Computed values

[r²SCAN] YPd₄Sn₃ [Pm, #6]: mean Bader charge on yttrium atoms = 1.76 e, mean Bader charge on palladium atoms = -0.74 e, mean Bader charge on tin atoms = 0.41 e
[r²SCAN] CaRuGe₃ [I4mm, #107]: mean Bader charge on calcium atoms = 1.42 e, mean Bader charge on ruthenium atoms = -0.79 e, mean Bader charge on germanium atoms = -0.21 e
[r²SCAN] CaFe₂P₂ [I4/mmm, #139]: mean Bader charge on calcium atoms = 1.45 e, mean Bader charge on iron atoms = 0.42 e, mean Bader charge on phosphorus atoms = -1.14 e
[r²SCAN] Pd₆Cu₅Te [Immm, #71]: mean Bader charge on palladium atoms = -0.26 e, mean Bader charge on copper atoms = 0.24 e, mean Bader charge on tellurium atoms = 0.34 e
[r²SCAN] Y₃Fe₂ [P4/mbm, #127]: mean Bader charge on yttrium atoms = 1.15 e, mean Bader charge on iron atoms = -1.73 e
[r²SCAN] CaBiTaO6 [P-31c]: mean Bader charge on calcium atoms = 1.68 e, mean Bader charge on bismuth atoms = 2.62 e, mean Bader charge on tantalum atoms = 3.01 e, mean Bader charge on oxygen atoms = -1.22 e
[r²SCAN] PbSnTeO₆ [P3̄1c, #163]: mean Bader charge on lead atoms = 1.56 e, mean Bader charge on tin atoms = 2.56 e, mean Bader charge on tellurium atoms = 3.39 e, mean Bader charge on oxygen atoms = -1.25 e
[r2SCAN+rVV10] C₁₂H₁₆N₄Na [C2/c, #15]: mean Bader charge on sodium atoms = 0.87 e, mean Bader charge on carbon atoms = 0.18 e, mean Bader charge on nitrogen atoms = -1.22 e, mean Bader charge on hydrogen atoms = 0.11 e
[r²SCAN] CaCd₅O₆ [C2/m, #12]: mean Bader charge on calcium atoms = 1.56 e, mean Bader charge on cadmium atoms = 1.23 e, mean Bader charge on oxygen atoms = -1.29 e
[r²SCAN] Ca₂Ni₃Sn₂ [Pmma, #51]: mean Bader charge on calcium atoms = 1.37 e, mean Bader charge on nickel atoms = -0.50 e, mean Bader charge on tin atoms = -0.61 e
[r²SCAN] La2NiAl7Ge4 [P-421m]: mean Bader charge on lanthanum atoms = 1.41 e, mean Bader charge on nickel atoms = -3.75 e, mean Bader charge on aluminum atoms = 1.33 e, mean Bader charge on germanium atoms = -2.10 e
[r2SCAN+rVV10] Cs₂AgGaCl₆ [Fm3̄m, #225]: mean Bader charge on cesium atoms = 0.87 e, mean Bader charge on silver atoms = 0.67 e, mean Bader charge on gallium atoms = 1.67 e, mean Bader charge on chlorine atoms = -0.68 e